[DFT (r2SCAN)] Na8AmSi6O18 (R-3m, no. 166): n-type DOS effective mass = 11 m₀, effective conduction band density of states (300 K) = 8.6e+20 cm^-3, energy separation to the next conduction band of the same spin = 0.00 eV, separation between the spin-up and spin-down conduction band minima = 1.89 eV, hole effective mass = 18 m₀, density of states effective mass of holes = 10 m₀
[DFT (r2SCAN)] NaCdSbS3 (C2/c, no. 15): n-type DOS effective mass = 0.50 m₀, effective conduction band density of states (300 K) = 8.9e+18 cm^-3, energy distance from the lowest conduction band to the next = 0.40 eV, hole effective mass = 1.5 m₀, density of states effective mass of holes = 1.9 m₀, hole effective density of states (Nv) at room temperature = 6.8e+19 cm^-3
[r²SCAN+rVV10] RbTbSe2 (R-3m, no. 166): n-type DOS effective mass = 1.3 m₀, effective conduction band density of states (300 K) = 3.8e+19 cm^-3, energy distance from the lowest conduction band to the next = 2.41 eV, hole effective mass = 0.70 m₀, density of states effective mass of holes = 1.4 m₀, hole effective density of states (Nv) at room temperature = 4.3e+19 cm^-3
[r²SCAN+rVV10] tin tetraiodide (P-43m, no. 215): n-type DOS effective mass = 0.41 m₀, effective conduction band density of states (300 K) = 6.6e+18 cm^-3, energy distance from the lowest conduction band to the next = 2.76 eV, hole effective mass = 1.6 m₀, density of states effective mass of holes = 7.5 m₀, hole effective density of states (Nv) at room temperature = 5.1e+20 cm^-3
[r²SCAN+rVV10] TlPaI6 (C2/m, no. 12): n-type DOS effective mass = 31 m₀, effective conduction band density of states (300 K) = 4.3e+21 cm^-3, energy distance from the lowest conduction band to the next = 0.08 eV, hole effective mass = 1.1 m₀, in-plane hole mass = 0.90 m₀, density of states effective mass of holes = 1.8 m₀
[r²SCAN+rVV10] C5H4N2O2 (Pnma, no. 62): n-type DOS effective mass = 3.0 m₀, effective conduction band density of states (300 K) = 1.3e+20 cm^-3, energy distance from the lowest conduction band to the next = 0.00 eV, hole effective mass = 3.5 m₀, density of states effective mass of holes = 7.1 m₀, hole effective density of states (Nv) at room temperature = 4.7e+20 cm^-3
[DFT (r2SCAN)] Sr2TmNbO6 (Imm2, no. 44): n-type DOS effective mass = 1.7 m₀, effective conduction band density of states (300 K) = 5.6e+19 cm^-3, energy distance from the lowest conduction band to the next = 0.01 eV, hole effective mass = 1.8 m₀, density of states effective mass of holes = 3.4 m₀, hole effective density of states (Nv) at room temperature = 1.6e+20 cm^-3
[r²SCAN+U+rVV10] MoOSeCl7 (P-1, no. 2): n-type DOS effective mass = 12 m₀, effective conduction band density of states (300 K) = 1e+21 cm^-3, energy separation to the next conduction band of the same spin = 0.02 eV, hole effective mass = 20 m₀, density of states effective mass of holes = 13 m₀, hole effective density of states (Nv) at room temperature = 1.2e+21 cm^-3
[r²SCAN+rVV10] C24H23NO5S (P1, no. 1): n-type DOS effective mass = 10 m₀, effective conduction band density of states (300 K) = 8.3e+20 cm^-3, energy distance from the lowest conduction band to the next = 1.31 eV, hole effective mass = 28 m₀, density of states effective mass of holes = 14 m₀, hole effective density of states (Nv) at room temperature = 1.3e+21 cm^-3
[DFT (r2SCAN)] HgZnP2O7 (C2, no. 5): n-type DOS effective mass = 0.50 m₀, effective conduction band density of states (300 K) = 8.8e+18 cm^-3, energy distance from the lowest conduction band to the next = 3.70 eV, hole effective mass = 1.5 m₀, density of states effective mass of holes = 2.3 m₀, hole effective density of states (Nv) at room temperature = 8.9e+19 cm^-3
[r²SCAN+rVV10] C8H14O8 (P-1): n-type DOS effective mass = 15 m₀, effective conduction band density of states (300 K) = 1.5e+21 cm^-3, energy distance from the lowest conduction band to the next = 0.00 eV, hole effective mass = 20 m₀, density of states effective mass of holes = 14 m₀, hole effective density of states (Nv) at room temperature = 1.3e+21 cm^-3
[r²SCAN+U] K2MgMnF6 (Fm-3m): n-type DOS effective mass = 0.53 m₀, effective conduction band density of states (300 K) = 9.8e+18 cm^-3, energy separation to the next conduction band of the same spin = 0.91 eV, hole effective mass = 8.7 m₀, density of states effective mass of holes = 9.2 m₀, hole effective density of states (Nv) at room temperature = 7e+20 cm^-3